Na3NdSc2Te6 (C2/m, no. 12), Mg_Na defect, position 2a, x/a = 0, y/b = 0, z/c = 0; hybrid DFT (HSE06) (remark: 4f levels left out); donor level (+/0) above Ev 1.49 eV; donor level (+/0) below Ec 0.03 eV
CaZrV2O8 (I-4m2), Cr on Zr's site; r2SCAN with HSE06 band edges; double acceptor level (−/2−) above Ev 3.70 eV; double acceptor level (−/2−) below Ec 0.28 eV
cubic scandium oxide (Ia-3, no. 206), V_Sc-H_i complex; hybrid DFT (HSE06) (remark: the host may rearrange around v_Sc–H_i(+2); the host may rearrange around v_Sc–H_i(+1)); double donor level (2+/+) above Ev 0.64 eV; double donor level (2+/+) below Ec 5.06 eV
monoclinic gallium oxide, Fe_Ga-Zn_Ga complex; hybrid DFT (HSE06); double donor level (2+/+) above Ev 0.32 eV; double donor level (2+/+) below Ec 3.86 eV; donor level (+/0) above Ev 0.65 eV; donor level (+/0) below Ec 3.53 eV; acceptor level (0/−) above Ev 1.30 eV; acceptor level (0/−) below Ec 2.89 eV
zinc-blende ZnS (F-43m), Ag on Zn's site next to Cl on S's site; DFT (r2SCAN); donor level (+/0) above Ev 0.04 eV
stannite copper zinc silicon sulfide (I-42m, no. 121), P_Si defect; r2SCAN with HSE06 band edges; donor level (+/0) above Ev 1.54 eV; donor level (+/0) below Ec 1.01 eV; acceptor level (0/−) above Ev 1.80 eV; acceptor level (0/−) below Ec 0.74 eV
AlBCu2S4 (I-4, no. 82), Si_B defect; hybrid DFT (HSE06); transition level (+/−) above Ev 2.39 eV; transition level (+/−) below Ec 0.61 eV
a-Zr0.3333O0.6667, Ru_i defect, arithmetic mean over sites; hybrid DFT (HSE06) (remark: this method failed its lab check; a learned potential made the glass); transition level (4+/3+) above Ev 1.62 eV; transition level (4+/3+) below Ec 3.59 eV; triple donor level (3+/2+) above Ev 2.29 eV; triple donor level (3+/2+) below Ec 2.92 eV; double donor level (2+/+) above Ev 3.38 eV; double donor level (2+/+) below Ec 1.83 eV
Ca2ClO4V (Pbcm, no. 57), v_Ca defect, Wyck. 4d, x/a = 0.36, y/b = 0.53, z/c = 0.25; hybrid DFT (HSE06); double acceptor level (−/2−) above Ev 1.21 eV; double acceptor level (−/2−) below Ec 3.72 eV
phenacite-type germanium nitride, V_Ge defect; hybrid DFT (HSE06); acceptor level (0/−) above Ev 2.84 eV; acceptor level (0/−) below Ec 0.86 eV; transition level (3−/4−) above Ev 2.89 eV; transition level (3−/4−) below Ec 0.81 eV
Ba2O6TiZr (Fm-3m, no. 225), V_Ba defect; r2SCAN with HSE06 band edges; double donor level (2+/+) above Ev 0.44 eV; double donor level (2+/+) below Ec 3.43 eV
stibnite antimony trisulfide, Te_Sb defect, Wyckoff position 4c at (0.03, 0.25, 0.17); r2SCAN+rVV10 with HSE06 band edges; transition level (+/−) above Ev 1.03 eV; transition level (+/−) below Ec 0.79 eV
thortveitite-type indium disilicate, O_i defect; r2SCAN with HSE06 band edges; donor level (+/0) above Ev 1.54 eV; donor level (+/0) below Ec 3.17 eV; transition level (0/2−) above Ev 2.78 eV; transition level (0/2−) below Ec 1.93 eV
Ba2Ga2MgP4 (C2/m, no. 12), Li_Mg defect; r2SCAN with HSE06 band edges; transition level (+/−) above Ev 0.59 eV; transition level (+/−) below Ec 0.33 eV
a-Al0.4O0.6, B_i defect, arithmetic mean over sites; hybrid DFT (HSE06) (remark: this method failed its lab check; a learned potential made the glass); triple donor level (3+/2+) above Ev 4.32 eV; triple donor level (3+/2+) below Ec 1.14 eV; double donor level (2+/+) above Ev 2.62 eV; double donor level (2+/+) below Ec 2.84 eV; transition level (3+/+) above Ev 3.47 eV; transition level (3+/+) below Ec 1.99 eV
AlCu2InSe4 (I-4, no. 82), F_Se defect; hybrid DFT (HSE06) (remark: further charges may be stable); transition level (+/−) above Ev 1.03 eV; transition level (+/−) below Ec 0.44 eV